DFT results

crystal, symmetry, functional, result
C1b MnPtSb, -, r²SCAN, unit cell volume (Z = 4) 239.8 Å³
Ag2CdSnSe2S2, Pm, PET-OMAD-S (machine-learned potential), cell volume (Z = 1) 204.5 Å³
K3NaPo2, Ibam, r2SCAN+rVV10, volume of the unit cell 963.8 Å³; number of formula units Z 4
MnFeO3, R3, r²SCAN, "volume of the unit cell (hexagonal axes, Z = 12) 597.0 Å³"